Simulation summary

- CaNi$_{2}$Pt in R$\bar{3}$m: r2SCAN meta-GGA average QTAIM charge of Ca 1.34 e, average QTAIM charge of Ni -0.20 e, average QTAIM charge of Pt -0.95 e
- Rb$_{2}$H$_{2}$S in C2/c: AM05 (remark: doubtful: it includes the strain energy of another functional's geometry) ΔH$_{f}$ -0.56 eV/atom
- LaNiRh$_{2}$Ga$_{4}$ in R$\bar{3}$m: r2SCAN meta-GGA ⟨V$_{Bader}$⟩(La) 23.7 Å³, ⟨V$_{Bader}$⟩(Ni) 11.8 Å³, ⟨V$_{Bader}$⟩(Rh) 19.8 Å³, ⟨V$_{Bader}$⟩(Ga) 15.1 Å³
- C$_{6}$H$_{8}$Cl$_{2}$N$_{4}$ in C2/c: r2SCAN+rVV10 energy separation between the two highest valence bands 0.45 eV